First-principles data

When Li$_2$NdAgBi (P4/nmm) (compare: mixture) is calculated with PBEsol against the same mixture, the PBEsol energy relative to the mixture of competing phases is 12 meV atom⁻¹.